We ran r2SCAN+rVV10 on TlBaSBr (space group R3m, No. 160) and found that its electrostatic potential step across the monolayer is 2.10 eV, its monolayer thickness excluding van der Waals radii is 5.17 Å, its lattice strain on going from bulk to free-standing monolayer is -0.3 %, its basal spacing of the crystal is 7.92 Å and its distance of closest approach between atoms of different layers is 3.68 Å.